First-principles data

Within r2SCAN+rVV10, tetragonal Br2 Ge1 O2 Sn1 (P4mm) is found to have a density of states within about 0.2 eV of the Fermi level of 0.495 states/eV per atom.